Simulation summary

Crystal & Symmetry & Functional & Gutzwiller mass enhancement m*/m & Sommerfeld constant per mole of formula units from the Gutzwiller method [mJ/(mol K²)] & r.m.s. on-site magnetic moment per Cartesian component at the largest-moment site (Gutzwiller method) [μ_B] \\
\hline
SrNiN & P42/mmc & PBEsol+Gutzwiller & 1.17 & 3.9 & 1.00 \\